Calculated properties

We ran r2SCAN+rVV10 on Pb2Se11 in P1 and found that its bulk modulus B is 17 GPa.